{"formula": "monoclinic Ca2HfSnO6", "sg": "P21/c", "xc": "DFT-r2SCAN", "rms displacement at 298 K (Sn, a) [Å]": 0.053, "rms displacement at 298 K (Sn, b) [Å]": 0.052, "rms displacement at 298 K (Sn, c) [Å]": 0.052, "rms displacement at 298 K (O, a) [Å]": 0.079, "rms displacement at 298 K (O, b) [Å]": 0.080, "rms displacement at 298 K (O, c) [Å]": 0.082}
{"formula": "Li2Mn(SO4)2", "sg": "P21/c", "xc": "r²SCAN+U", "rms displacement at 298 K (Li, a) [Å]": 0.133, "rms displacement at 298 K (Li, b) [Å]": 0.115, "rms displacement at 298 K (Li, c) [Å]": 0.124, "rms displacement at 298 K (Mn, a) [Å]": 0.098, "rms displacement at 298 K (Mn, b) [Å]": 0.087, "rms displacement at 298 K (Mn, c) [Å]": 0.099}